With HSE06 + spin-orbit coupling, we obtain for holes in V2WO8 (Cm) a Seebeck coefficient (1e+18 cm⁻³ doping, 900 K) of 805 μV/K, a Seebeck coefficient (1e+19 cm⁻³ doping, 900 K) of 607 μV/K, a Seebeck coefficient (1e+20 cm⁻³ doping, 900 K) of 410 μV/K and a Seebeck coefficient (1e+21 cm⁻³ doping, 900 K) of 222 μV/K.
With HSE06 + spin-orbit coupling, we obtain for conduction electrons in tantalum phosphide (TaP) (I41md, tetragonal) a Seebeck coefficient (1e+18 cm⁻³ doping, 900 K) of -20 μV/K, a Seebeck coefficient (1e+19 cm⁻³ doping, 900 K) of -23 μV/K, a Seebeck coefficient (1e+20 cm⁻³ doping, 900 K) of -52 μV/K and a Seebeck coefficient (1e+21 cm⁻³ doping, 900 K) of -111 μV/K.
Calculations on electrons in Al2SiS (I-42d) with HSE06 + spin-orbit coupling yield a Seebeck coefficient (1e+18 cm⁻³ doping, 900 K) of -592 μV/K, a Seebeck coefficient (1e+19 cm⁻³ doping, 900 K) of -396 μV/K, a Seebeck coefficient (1e+20 cm⁻³ doping, 900 K) of -212 μV/K and a Seebeck coefficient (1e+21 cm⁻³ doping, 900 K) of -80 μV/K.
With r2SCAN + spin-orbit coupling, we obtain for conduction electrons in GaAlSe3 (Cc, monoclinic) a Seebeck coefficient (1e+18 cm⁻³ doping, 900 K) of -601 μV/K, a Seebeck coefficient (1e+19 cm⁻³ doping, 900 K) of -404 μV/K, a Seebeck coefficient (1e+20 cm⁻³ doping, 900 K) of -217 μV/K and a Seebeck coefficient (1e+21 cm⁻³ doping, 900 K) of -76 μV/K.
With HSE06 + spin-orbit coupling, we obtain for conduction electrons in icosahedral boron arsenide (B6As) a Seebeck coefficient (1e+18 cm⁻³ doping, 900 K) of -629 μV/K, a Seebeck coefficient (1e+19 cm⁻³ doping, 900 K) of -432 μV/K, a Seebeck coefficient (1e+20 cm⁻³ doping, 900 K) of -240 μV/K and a Seebeck coefficient (1e+21 cm⁻³ doping, 900 K) of -93 μV/K.
With HSE06 + spin-orbit coupling, we obtain for conduction electrons in SrInAsO (P63mc, hexagonal) a Seebeck coefficient (1e+18 cm⁻³ doping, 900 K) of -410 μV/K, a Seebeck coefficient (1e+19 cm⁻³ doping, 900 K) of -222 μV/K and a Seebeck coefficient (1e+20 cm⁻³ doping, 900 K) of -94 μV/K.
Calculations on holes in BaCaCr2O8 (P-3m1, trigonal) with HSE06 + spin-orbit coupling yield a Seebeck coefficient (1e+18 cm⁻³ doping, 900 K) of 775 μV/K, a Seebeck coefficient (1e+19 cm⁻³ doping, 900 K) of 577 μV/K, a Seebeck coefficient (1e+20 cm⁻³ doping, 900 K) of 379 μV/K and a Seebeck coefficient (1e+21 cm⁻³ doping, 900 K) of 184 μV/K.
With HSE06 + spin-orbit coupling, we obtain for conduction electrons in CaAg2S2 (P-3m1, trigonal) a Seebeck coefficient (1e+18 cm⁻³ doping, 900 K) of -446 μV/K, a Seebeck coefficient (1e+19 cm⁻³ doping, 900 K) of -254 μV/K and a Seebeck coefficient (1e+20 cm⁻³ doping, 900 K) of -98 μV/K.